compound & symmetry & method & result \\
\hline
Hf3 Mg1 N4 & Pm-3m & BEEF-vdW & conventional cell volume (8 atoms) 91.32 Å³ \\
Se9 Zn1 & C2 & r²SCAN+rVV10 & unit cell volume (20 atoms) 498.2 Å³ \\
Cs4 S1 Se2 Te3 & P1 & MACE-MPA-0 (machine-learned potential) & unit cell volume 457.6 Å³; number of formula units Z 1 \\
Bi1 Ge1 Te3 & R-3 & PET-OMat-S+D3(BJ) (machine-learned potential) & conventional cell volume (hexagonal axes) 964.8 Å³; number of formula units Z 6 \\